DFT results

Calculations on KCu2Se2 in I4/mmm with LDA yield a volume of the unit cell of 196.9 Å³ and a number of formula units Z of 2. Calculations on Cs2PbSi in Ibca with HSE06 yield a volume of the unit cell (Z = 16) of 2815 Å³. Calculations on Pd7PbAs2 in Fmmm with r²SCAN yield a volume of the unit cell (40 atoms) of 674.5 Å³ and a volume per atom of 16.86 Å³. With rMS-RPBEl, we obtain for Mg3SnO in Pm-3m a volume of the unit cell of 85.03 Å³ and a number of atoms in the cell of 5. Calculations on diamond-cubic germanium with PBEsol yield a volume of the unit cell (8 atoms) of 183.9 Å³ and a volume per atom of 22.99 Å³. Calculations on LaFe4Sb12 in Im-3 with PBE yield a volume of the unit cell (Z = 2) of 774.5 Å³. With PBE+D3(BJ), we obtain for PdTa2S3Se3 in Cm a volume of the unit cell of 360.2 Å³ and a number of atoms in the cell of 18. Calculations on BaHOBr in P6_3mc with r²SCAN yield a volume of the unit cell of 189.6 Å³ and a number of atoms in the cell of 8. Calculations on Cs6K6Ge8Ta6Si4O45 in C2 with r²SCAN yield a volume of the unit cell of 2492 Å³ and a number of formula units Z of 2. Calculations on Ti2Si in Immm with r²SCAN yield a volume of the unit cell of 91.65 Å³ and a number of atoms in the cell of 6. With PBEsol, we obtain for In5GaAsP2Sb3 in Pm a volume of the unit cell (12 atoms) of 351.8 Å³. With optB86b-vdW, we obtain for orthorhombic germanium(II) sulfide a volume of the unit cell of 165.5 Å³ and a number of formula units Z of 4. Calculations on In2SiTe5 in C222_1 with r2SCAN+rVV10 yield a volume of the unit cell (Z = 4) of 1111 Å³. Calculations on Ca6MoO8 in Fm-3m with r²SCAN yield a volume of the unit cell (60 atoms) of 847.8 Å³. Calculations on CuGa2AsSe2 in I-4m2 with r2SCAN+D3(BJ) yield a volume of the unit cell (Z = 2) of 261.6 Å³. Calculations on CeRh3 in Pm-3m with MS2 yield a volume of the unit cell (Z = 1) of 64.12 Å³. Calculations on HgSnSeTe in Amm2 with r2SCAN+rVV10 yield a volume of the unit cell (8 atoms) of 227.0 Å³. Calculations on Tl2O3 (thallium sesquioxide) in Ia-3 with optB86b-vdW yield a volume of the unit cell of 1218 Å³ and a number of formula units Z of 16. Calculations on InAlP2 in Pmn2_1 with r2SCAN+rVV10 yield a volume of the unit cell of 182.2 Å³ and a number of formula units Z of 2. Calculations on Ni3Cu2 in R-3m with PBEsol yield a volume of the unit cell (hexagonal axes, 15 atoms) of 160.7 Å³. Calculations on Ti4W5 in I4/mmm with r²SCAN yield a volume of the unit cell (Z = 2) of 290.3 Å³. With rev-vdW-DF2, we obtain for SnReS2Se2 in P3m1 a volume of the unit cell (Z = 1) of 132.3 Å³ and a volume per atom of 22.04 Å³. Calculations on cubic perovskite caesium magnesium fluoride with r²SCAN yield a volume of the unit cell (Z = 1) of 73.75 Å³ and a volume per atom of 14.75 Å³. With vdW-DF2, we obtain for Mg2SnGeO6 in C2/m a volume of the unit cell of 218.1 Å³ and a number of atoms in the cell of 20. With r2SCAN+rVV10, we obtain for Cs5Sb8 in P2_1/c a volume of the unit cell of 2280 Å³ and a number of atoms in the cell of 52. Calculations on HfTiIr2Ni4Ge4 in I4mm with r²SCAN yield a volume of the unit cell of 333.3 Å³, a number of formula units Z of 2 and a volume per atom of 13.89 Å³. Calculations on MgCdBr4 in R-3m with r2SCAN+rVV10 yield a volume of the unit cell (hexagonal axes) of 498.6 Å³ and a number of formula units Z of 3. Calculations on Ni5InTe in P4/mmm with r²SCAN yield a volume of the unit cell (7 atoms) of 97.79 Å³. With r²SCAN, we obtain for Zn4Ga4Mo3O16 in P6_3mc a volume of the unit cell of 578.3 Å³ and a number of formula units Z of 2. Calculations on SrCaPt2Ga in C2 with BEEF-vdW yield a volume of the unit cell of 234.0 Å³ and a number of atoms in the cell of 10. Calculations on Ca2PtCu in Amm2 with r²SCAN yield a volume of the unit cell (8 atoms) of 184.8 Å³. Calculations on BaAl4O7 in C2/c with r²SCAN yield a volume of the unit cell of 663.2 Å³, a number of formula units Z of 4 and a volume per atom of 13.82 Å³.